Calculated properties

HSE06 + SOC run on MoNiP2 (P63/mmc), positive charge carriers (holes) finished: S at carrier concentration 1e+18 cm⁻³ and T = 300 K = 1 μV/K, S at carrier concentration 1e+19 cm⁻³ and T = 300 K = 1 μV/K, S at carrier concentration 1e+20 cm⁻³ and T = 300 K = 1 μV/K
r2SCAN+rVV10 run on BaGdCuTe3 (Cmcm) finished: E_f = -1.5 eV per atom
DFT (r2SCAN) run on ThGe (P63/mmc), (20-21)-oriented surface finished: surface energy γ = 1.3 J/m²
r2SCAN+rVV10 shifted to the HSE06 gap run on 3R-MoSe2 (R3m) finished: calculated E_onset − Eg = 0.48 eV, threshold energy for direct absorption of 10 per micrometer = 1.91 eV, 589 nm absorption coefficient due to k-conserving transitions = 14 per μm, ideal solar conversion efficiency of a 0.5 micron thick PV cell without phonon-assisted absorption = 17.3 %
vdW-DF3-opt1 run on GePb2Te3 (P-3m1), at p = 6 GPa finished: frequency of the lowest Γ-point optical mode (negative values denote imaginary frequencies) = 61.69 1/cm
SevenNet-l3i5+D3(BJ) (machine-learned potential) run on SnSTe (I212121), [100] axis strained uniaxially by -2% (remark: doubtful: it relaxed to a cell whose proportions differ from the given one's by over 8%) finished: frequency of the lowest Γ-point optical mode (negative values denote imaginary frequencies) = 15.17 1/cm
DFT (r2SCAN) run on YRuPd2B (P4/mmm) finished: Pd-site Vzz = 7.25 ×10²¹ V/m², palladium electric field gradient (EFG) asymmetry parameter = 0.80, unsigned quadrupole coupling constant (QCC) of Pd = 116 MHz, highest pure quadrupole resonance frequency of palladium = 31.6 MHz, B-site Vzz = -0.45 ×10²¹ V/m², boron electric field gradient (EFG) asymmetry parameter = 0.00
DFT (r2SCAN) run on half-Heusler HfNiSn (remark: signs depend on the cell's orientation) finished: e14 coefficient = -0.06 C/m²
DFT (r2SCAN) run on YIr2Si (I41/amd) finished: volume-normalized absorption cross section of a small nanosphere in water (400–700 nm) = 13 μm²/μm³, volume-normalized absorption cross section of a small nanosphere in water (700–1350 nm) = 3.7 μm²/μm³
HSE06 + SOC run on Si0.8125Ge0.1875/Si0.375Ge0.625 on Si0.75Ge0.25(001) finished: barrier height for electrons going from Si0.8125Ge0.1875 to Si0.375Ge0.625 = 0.240 eV, barrier height for holes going from Si0.8125Ge0.1875 to Si0.375Ge0.625 = -0.433 eV, calculated bandgap of Si0.8125Ge0.1875 = 1.01 eV, calculated bandgap of Si0.375Ge0.625 = 0.814 eV
DFT (r2SCAN) run on La3FeSiS7 (P63) finished: root-mean-square displacement of La along one axis at 298 K = 0.091 Å, root-mean-square displacement of Fe along one axis at 298 K = 0.149 Å, root-mean-square displacement of Si along one axis at 298 K = 0.085 Å, root-mean-square displacement of S along one axis at 298 K = 0.097 Å
DFT (r2SCAN) run on EuGa4 (I4/mmm) finished: optical reflectivity R at 450 nm = 61 %, optical reflectivity R at 550 nm = 58 %, optical reflectivity R at 633 nm = 57 %, optical reflectivity R at 650 nm = 57 %
DFT (r2SCAN) run on Cu5Si (Cm) finished: imaginary part of the interband dielectric function at 3 eV = 10, imaginary part of the interband dielectric function at 5 eV = 6.8
DFT (r2SCAN) run on Na2PtCl6 (P21/c) finished: V/N = 23 Å³ per atom
SevenNet-l3i5 (machine-learned potential) run on Sr3Ti2SnO9 (P-3m1) finished: C44 = 95.16 GPa, Poisson's ratio (Voigt–Reuss–Hill average) = 0.255, polycrystalline longitudinal elastic wave velocity vl = 7.230 km s⁻¹, transverse wave speed cT in a polycrystalline solid = 4.147 km s⁻¹, Debye temperature derived from elastic moduli = 586.3 K
MACE-MPA-0 (machine-learned potential) run on Ti3HfC2N2 (Cmmm) finished: frequency of the lowest Γ-point optical mode (negative values denote imaginary frequencies) = 126.5 1/cm
DFT (r2SCAN) run on Y5As4S (Immm), (105) surface finished: surface energy γ = 0.7 J/m²
r2SCAN+U+rVV10 run on Mn3SBr7 (P3) finished: electron density-of-states effective mass = 2.5 m0, Nc at 300 K = 9.7e+19 per cm³, E(next same-spin CB) − E(lowest CB) = 0.01 eV, separation between the spin-up and spin-down conduction band minima = 2.29 eV, valence-band hole effective mass = 1.6 m0, density of states effective mass of holes = 1.2 m0
DFT (PBEsol) run on GaSiSb (P-3m1) (remark: without LO-TO splitting) finished: highest Γ-point phonon frequency = 403 1/cm
DFT (r2SCAN) run on Heusler ScNi2Al, (110)-oriented surface, 6.3 Å thin film finished: work function = 4.1 eV
DFT (r2SCAN) run on CsUO3F (P21/m), at a temperature of 300 K finished: median group velocity of heat-carrying phonons along the direction of lowest thermal conductivity = 1.2 km s⁻¹, median lifetime of the phonons responsible for heat conduction along the hardest heat-flow direction = 7.4 ps
r2SCAN+rVV10 run on RbGdHgS3 (Cmcm) finished: magnetization M = 0.0 μB per atom
r2SCAN+rVV10 with HSE06 band edges run on antiperovskite Ti3AlN(111)/hexagonal ZnO(11-20) interface (remark: this method failed a lab check: a barrier's change between two metals on one substrate) finished: n-type barrier height = -0.0645 eV, p-type barrier height = 2.59 eV
hybrid DFT (HSE06) run on a-HfSiO4, Ge atom occupying a Si site, averaged over sites (remark: this method missed its lab check; a learned potential made the glass; only 1 of 6 sites gave a value) finished: Et − EV, vertical transition +1 → 0 = 1.82 eV, vertical charge transition level below the CBM, charge +1 to 0 = 4.19 eV